First-principles data

[r2SCAN+rVV10] P-3m1 SrZn2As2(10-11) on I-42d CuGaSe2(101): work of separation = 0.574 J/m², shortest distance across = 2.34 Å, interface dipole = -0.687 eV
[r2SCAN+rVV10] P21/c La2Si2O7(011) on P21/c TaON(100): work of separation = 1.08 J/m², shortest distance across = 2.06 Å, interface dipole = -2.38 eV
[r2SCAN+rVV10] RuAl(110) on RuO2(101) (rutile structure) (remark: this method failed its lab check): work of separation = 3.57 J/m², work of adhesion (at most twice the metal's surface energy) = 3.57 J/m², contact angle = 71 degrees
[r2SCAN+rVV10] orthorhombic MgSiN2(100) on tetragonal SrAu2O4(100): work of separation = 3.18 J/m², shortest distance across = 1.47 Å, interface dipole = 0.227 eV
[r2SCAN+rVV10] B3 AlSb(110) on cubic CaTe(100): work of separation = 0.268 J/m², shortest distance across = 2.81 Å, interface dipole = 0.829 eV
[r2SCAN+rVV10] cubic PbTe(100) on cubic InSb(100): work of separation = 0.678 J/m², shortest distance across = 3.15 Å, interface dipole = -0.102 eV
[r2SCAN+rVV10] anti-ThCr2Si2-type Gd2BiO2(101) on orthorhombic AlGaN2(100) [wurtzite (11-20)] (remark: this method failed a lab check: work of separation): work of separation = 1.79 J/m²
[r2SCAN+rVV10] B2 SmRh(111) on rhombohedral B(10-11) (remark: this method failed a lab check: work of separation): work of separation = 4.14 J/m²
[r2SCAN+rVV10] tetragonal MgSiAs2(110) on tetragonal Si3Ge(210) [diamond structure (310)]: work of separation = 1.78 J/m², shortest distance across = 2.38 Å, interface dipole = -0.314 eV
[r2SCAN+rVV10] cubic SrTiO3(110) on cubic SnTe(110): work of separation = 0.45 J/m², shortest distance across = 2.21 Å, interface dipole = -0.47 eV
[r2SCAN+rVV10] cubic FeCo(110) on face-centered cubic Pb(110): work of separation = 1.89 J/m², shortest distance across = 2.71 Å, contact potential = 1.14 eV
[r2SCAN+rVV10] Cu(111) on Mo-ended Mo2B(001) (CuAl2 structure): work of separation = 4.01 J/m², work of adhesion (at most twice the metal's surface energy) = 3.71 J/m², contact angle = 0 degrees, spacing = 2.22 Å
[r2SCAN+rVV10] monoclinic Pd5B2(100) on hexagonal ZnO(11-20) (remark: this method failed a lab check: work of separation): work of separation = 1.67 J/m²
[r2SCAN+rVV10] F-43m SiC(110) on Pbcm TlF(100): work of separation = 0.78 J/m², shortest distance across = 1.66 Å, interface dipole = 1.52 eV
[r2SCAN+rVV10] face-centered cubic Pt(100) on trigonal Sm2O2S(01-11) (remark: this method failed a lab check: work of separation): work of separation = 1.79 J/m²
[r2SCAN+rVV10] cubic ZnS(110) on orthorhombic MgTe2O5(001): work of separation = 0.401 J/m², shortest distance across = 2.10 Å, interface dipole = 1.21 eV